First-principles data

crystal; space group; method; magnetic moment [μB/formula unit]
ZnPdGa2Te5; P1; r2SCAN+rVV10; 0.00